Simulation summary

Crystal & Symmetry & Theory & Enthalpy of formation [eV per atom] & measured \\
\hline
BiPtS & P213 & r²SCAN & -0.36 & - \\
Swarts reagent (SbF3) & C2/c & HSE06+D3 & -2.32 & SbF3 (orthorhombic, Ama2): formation enthalpy = -915.5 kJ/mol (298 K) \\
K2PdI6 (potassium palladium iodide) & I4/m & r²SCAN+rVV10 & -0.85 & - \\
Li2BaCdAs2 (lithium barium cadmium arsenide) & Pmc2_1 & r²SCAN & -0.92 & - \\